Calculated properties

Compound, Symmetry, Theory, Result
Mn3VF8 (manganese vanadium fluoride), "P2, no. 3", r²SCAN+U, unit cell volume (12 atoms) 153.8 Å³
Mg-Ni-Ag compound Mg2NiAg, "P4/mmm, no. 123", DFT-r2SCAN, cell volume (4 atoms) 63.64 Å³; volume per atom 15.91 Å³
Ti4FeC5 (titanium iron carbide), "I4/m, no. 87", DFT-r2SCAN, conventional cell volume 196.6 Å³; number of atoms in the cell 20
Cs5SeI3, "P63cm, no. 185", r²SCAN+rVV10, unit cell volume 930.4 Å³; number of formula units Z 2
3R-NbSe2, "R3m, no. 160", BEEF-vdW, unit-cell volume (hexagonal axes) 212.2 Å³; number of atoms in the cell 9
SnF2 (tin fluoride), "P42/mnm, no. 136", MACE-MPA-0 (machine-learned potential), cell volume V (Z = 2) 120.3 Å³; volume per atom 20.05 Å³
AgInSeTe, "R3m, no. 160", SG4, "unit cell volume (hexagonal axes, 12 atoms) 358.7 Å³; volume per atom 29.89 Å³"
KBa3Sn5SbO16, P21/m, DFT-r2SCAN, unit cell volume 838.8 Å³; number of formula units Z 2; volume per atom 16.13 Å³